compound; symmetry; case; method; remark; result; measured
ordered Hf0.5Zr0.5O2; No. 7; complex of aluminum replacing zirconium and aluminum replacing zirconium, chemically ordered alloy; HSE06; the host may rearrange around Al_Zr–Al_Zr(0); "transition level above valence band (0/-2) 1.65 eV; transition level below conduction band (0/-2) 3.94 eV"; -
triclinic AlVO4 (aluminum vanadium oxide); No. 2; chromium replacing vanadium, 2i site at (0.48, 0.2, 0.38); HSE06; -; "transition level above valence band (+1/0) 2.04 eV; transition level below conduction band (+1/0) 2.67 eV; transition level above valence band (0/-1) 3.13 eV; transition level below conduction band (0/-1) 1.58 eV"; -
tetragonal MgCdZn2Te4 (magnesium cadmium zinc telluride); No. 121; zinc vacancy; HSE06; further charges may be stable; "transition level above valence band (+2/0) 0.15 eV; transition level below conduction band (+2/0) 2.08 eV; transition level above valence band (0/-2) 0.70 eV; transition level below conduction band (0/-2) 1.54 eV"; -
monoclinic Ba2Mg3F10 (barium magnesium fluoride); No. 12; fluorine vacancy, 4i site at (0.26, 0, 0.72); HSE06; -; "transition level above valence band (+1/0) 7.39 eV; transition level below conduction band (+1/0) 2.10 eV; transition level above valence band (0/-1) 8.31 eV; transition level below conduction band (0/-1) 1.17 eV"; -
HgGa4As4Se; R3m; Li on Hg's site; DD-RSH-CAM; -; "transition level above valence band (0/-1) 0.02 eV; transition level below conduction band (0/-1) 1.13 eV"; -
β-Ga2O3; C2/m; Li on Ga's site next to N on O's site; HSE06; "Li_Ga–N_O(+5) has rearranged away from the named sites; the host may rearrange around Li_Ga–N_O(+5); Li_Ga–N_O(+5) may not be converged"; "transition level above valence band (+5/+3) 0.77 eV; transition level below conduction band (+5/+3) 3.41 eV"; -
2H-Ge; -; substitutional aluminum impurity; r2SCAN with HSE06 band edges; -; "transition level above valence band (0/-1) 0.02 eV; transition level below conduction band (0/-1) 0.37 eV"; "Ge (Fd-3m): defect level above the valence band 0.0102 eV (for Al, acceptor, ionization energy); Ge (diamond, Fd-3m): defect level above the valence band 0.0102 eV (for Al, acceptor)"
wurtzite AlN; No. 186; complex of zirconium replacing aluminum and germanium replacing aluminum; r²SCAN; -; "transition level above valence band (+2/0) 3.30 eV; transition level above valence band (0/-1) 3.89 eV"; -
rhombohedral CaZn(CO3)2; No. 148; native zinc interstitial; r2SCAN with HSE06 band edges; further charges may be stable; "transition level above valence band (+2/+1) 3.21 eV; transition level below conduction band (+2/+1) 2.97 eV; transition level above valence band (+1/0) 4.11 eV; transition level below conduction band (+1/0) 2.07 eV"; -
tetragonal Ag4SiO4; No. 86; silicon vacancy; HSE06; further charges may be stable; "transition level above valence band (+2/+1) 0.03 eV; transition level below conduction band (+2/+1) 1.82 eV; transition level above valence band (-2/-3) 1.55 eV; transition level below conduction band (-2/-3) 0.30 eV"; -
rhombohedral InTe (indium telluride); No. 160; indium vacancy, at (0, 0, 0.1), Wyckoff 3a; HSE06; further charges may be stable; "transition level above valence band (0/-1) 0.03 eV; transition level below conduction band (0/-1) 0.99 eV"; -
monoclinic HfO2; P21/c; vacancy of Hf next to a vacancy of O; HSE06; "v_Hf–v_O(-4) may not be converged; v_Hf–v_O(-5) may not be converged; at or just beyond a band edge in HSE06"; "transition level above valence band (-4/-5) 5.90 eV; transition level below conduction band (-4/-5) -0.21 eV"; -